When Ba₂BiAlS₅ (Pnma) is calculated with r²SCAN+rVV10, the effective hole mass parallel to a is 1.6 mₑ, the effective mass of holes in the b direction is 5.4 mₑ and the m*_h,∥c is 9.6 mₑ.

We ran r²SCAN+rVV10 on NaAgGaCl5 (C2/c) and found that its hole mass 9° off [101] is 7.8 mₑ, its effective mass of holes in the b direction is 13 mₑ and its hole mass 9° off [101̄] is 26 mₑ.

When thortveitite-type Mg₂As₂O₇ (C2/m) is calculated with r2SCAN, the hole band mass in a direction inclined at 38° to [100] is 1.2 mₑ, the effective mass of holes in the b direction is 4.1 mₑ and the hole effective mass at 38 degrees from the direction perpendicular to the ab plane is 4.2 mₑ.

We ran r²SCAN+rVV10 on K₂HgSnS₄ (C2) and found that its hole band mass in a direction inclined at 14° to [100] is 1.1 mₑ, its effective mass of holes in the b direction is 1.8 mₑ and its hole effective mass at 14 degrees from the direction perpendicular to the ab plane is 2.5 mₑ.

We ran r²SCAN+rVV10 on Y₂GeAt₂ (R3̄m) and found that its hole eff. mass (ab plane) is 0.52 mₑ and its m*_h,∥c is 4.9 mₑ.

When Rb₂WClF₆ (P1) is calculated with r²SCAN+U, the hole band mass in a direction inclined at 5° to [100] is 26 mₑ.

When RaMg₂RuH₈ (P4₂/mmc) is calculated with r2SCAN, the hole eff. mass (ab plane) is 7.3 mₑ and the m*_h,∥c is 3.2 mₑ.

When NdSmO₂Cl₂ (P4mm) is calculated with r2SCAN, the hole eff. mass (ab plane) is 1.7 mₑ and the m*_h,∥c is 6.6 mₑ.

When C11H8BrN3O (P-1) is calculated with r²SCAN+rVV10, the hole effective mass at 13 degrees from the direction perpendicular to the ab plane is 1.3 mₑ, the hole effective mass at 2° from the b axis is 4.1 mₑ and the hole band mass in a direction inclined at 24° to [100] is 39 mₑ.

When MgMoF₆ (C2/m) is calculated with r²SCAN+U+rVV10, the effective hole mass parallel to a is 4.9 mₑ.

When SrRhF6 (R-3) is calculated with r2SCAN, the hole eff. mass (ab plane) is 11 mₑ and the m*_h,∥c is 13 mₑ.

When SrTa₂O₆ (P3̄1m) is calculated with r2SCAN, the hole eff. mass (ab plane) is 3.6 mₑ and the m*_h,∥c is 2.1 mₑ.